Simulation summary

Al2W3V3 [R32, no. 155] by DFT (r2SCAN) -> bulk resistivity times mean free path along the axis where the product is largest 18.9 ×10⁻¹⁶ Ω m², spin polarization of the current -35 %
In8ZnLa2 [P4/mmm, no. 123] by DFT (r2SCAN) -> bulk resistivity times mean free path along the axis where the product is largest 18.3 ×10⁻¹⁶ Ω m²
Ni9NbGe2 [P4/mmm, no. 123] by DFT (r2SCAN) -> bulk resistivity times mean free path along the axis where the product is largest 74.3 ×10⁻¹⁶ Ω m²
Ni2TaTe3 [P21/m, no. 11] by r2SCAN+rVV10 -> bulk resistivity times mean free path along the axis where the product is largest 277 ×10⁻¹⁶ Ω m²
α-Ta3Ge by DFT (r2SCAN) -> bulk resistivity times mean free path along the axis where the product is largest 42.2 ×10⁻¹⁶ Ω m²
CaAu2GaAl [P4/nmm] by DFT (r2SCAN) -> bulk resistivity times mean free path along the axis where the product is largest 35.2 ×10⁻¹⁶ Ω m²
Ga4AgNi5 [P4/mmm, no. 123] by DFT (r2SCAN) -> bulk resistivity times mean free path along the axis where the product is largest 10.2 ×10⁻¹⁶ Ω m²
Al7Ga4Pu3 [C2/m, no. 12] by DFT (r2SCAN) -> bulk resistivity times mean free path along the axis where the product is largest 55.5 ×10⁻¹⁶ Ω m²